DFT results

In2TeS (Pmn21) by r2SCAN+D4 → average electronic part of the relative permittivity 9.776, n∞ (orientational average) 3.127
ordered Sc0.625In0.375N (#71) by PBEsol (remark: doubtful) → average electronic part of the relative permittivity 10.07, direction-averaged lattice contribution to the thermal conductivity at 300 K 12.29 W/mK, average lattice thermal conductivity of the isotopically pure crystal at 300 K 12.30 W/mK, n∞ (orientational average) 3.173
gallium aluminum arsenide (Ga2AlAs3) (#21) by PBEsol (remark: doubtful) → average electronic part of the relative permittivity 12.22, direction-averaged lattice contribution to the thermal conductivity at 300 K 26.70 W/mK, average lattice thermal conductivity of the isotopically pure crystal at 300 K 27.01 W/mK, n∞ (orientational average) 3.496
Sr4SeS3 (Pm-3m) by PBEsol → average electronic part of the relative permittivity 5.004, direction-averaged lattice contribution to the thermal conductivity at 300 K 8.851 W/mK, average lattice thermal conductivity of the isotopically pure crystal at 300 K 8.970 W/mK, n∞ (orientational average) 2.237, Δn (ne − no) 0.000
CdGa4P4Se (R3m) by PBEsol (remark: doubtful) → average electronic part of the relative permittivity 10.39, n∞ (orientational average) 3.223
La2S2Te (#71) by r²SCAN → average electronic part of the relative permittivity 5.523, n∞ (orientational average) 2.350
Ca2AuO2Br (#166) by r2SCAN+D3(BJ) → average electronic part of the relative permittivity 4.029, n∞ (orientational average) 2.007, Δn (ne − no) -0.038
ZrTi2Ni3Si3 (P3m1), -1.5% biaxial strain in the (0001) plane by r²SCAN (remark: doubtful) → average electronic part of the relative permittivity 19.15, n∞ (orientational average) 4.377